We ran GGA-PBEsol on Ti4CoBi2 (space group I4/mcm) and found that its DOS within ~0.4 eV of EF is 0.973 states/eV per atom. When Au6In2Sb (space group P-3m1) is calculated with r²SCAN, the optical reflectivity R at 450 nm is 75 %, the optical reflectivity R at 550 nm is 72 %, the optical reflectivity R at 633 nm is 70 % and the optical reflectivity R at 650 nm is 71 %. When SrPbS2 (space group R-3m) is calculated with HSE, the calculated electronic band gap is 2.48 eV. When Han blue (BaCuSi4O10) is calculated with r2SCAN+U, the spontaneous magnetization is 0.051 T. We ran r2SCAN+rVV10 on Ga5As3Se3 (space group Pmm2) (at a temperature of 300 K) and found that its heat-carrier mean free path (median) is 88 nm, its κ-weighted median phonon speed is 2.0 km s⁻¹ and its median phonon lifetime (heat-carrying modes) is 42 ps. We ran r²SCAN on Y2Ir3Si4 (space group Cmce) and found that its bare intraband plasma frequency ħω_p is 3.39 eV, its minimum Drude plasma frequency over polarization directions is 3.02 eV, its lowest plasmon energy is 19.06 eV, its solar-weighted absorptance of an optically thick sample is 48 %, its visible light transmittance of a 10 nm film is 34 % and its bandwidth of hyperbolic dispersion is 0.00 eV. When a Nb3Pt contact on H-terminated diamond(100) is calculated with r2SCAN with HSE06 band edges (remark: this method failed its lab check), the Schottky barrier Φn is 4.65 eV and the Schottky barrier Φp is 0.65 eV. We ran Stillinger-Weber (force field) on Cd3HgZn4Te8 (space group R3m) and found that its G_VRH is 19.58 GPa, its Hill-averaged Young's modulus is 51.75 GPa, its second-order elastic constant C11 is 82.25 GPa, its second-order elastic constant C12 is 37.02 GPa, its second-order elastic constant C13 is 31.34 GPa and its second-order elastic constant C33 is 73.19 GPa. We ran DFT-LDA on NaGaSi (space group P4/nmm) (remark: doubtful) and found that its DOS within ~0.2 eV of EF is 0.130 states/eV per atom. We ran r²SCAN on SrIrO3 (space group Cmcm) and found that its crystal density is 8.86 g/cm^3, its energy relative to competing phases is -13 meV atom⁻¹ and its cohesive energy per atom is 5.33 eV atom⁻¹. When zinc-blende aluminum nitride (+3.6% shear, axes [001] and [110]) is calculated with HSE, the lowest Γ-point phonon frequency excluding acoustic modes (imaginary reported as negative) is 650.4 1/cm. We ran HSE06+D3 on TlAu2GaS4 (space group I-4) and found that its calculated electronic band gap is 0.19 eV. When NbZr2CN2 (space group Imm2) is calculated with TM, the formation energy per atom is -1.41 eV atom⁻¹. When Y3CuSnS7 (space group P6_3) is calculated with r²SCAN (remark: signs depend on the cell's orientation), the d33 coefficient for second-harmonic generation is 5.08 pm/V and the d31 coefficient for second-harmonic generation is 2.97 pm/V. We ran r²SCAN on Hf4CoCuAs2 (space group Pm) and found that its magnitude of the Cu quadrupole coupling constant is 21.6 MHz and its highest Cu NQR frequency is 11.9 MHz. We ran r²SCAN on Zr6CN5 (space group P4/mmm) and found that its phonon-limited in-plane resistivity ρab at 300 K is 15.12 μΩ cm, its c-axis electron-phonon resistivity at 300 K is 26.68 μΩ cm, its electron-phonon coupling strength λ is 0.651 and its electron mean free path λ (300 K) is 6.092 nm.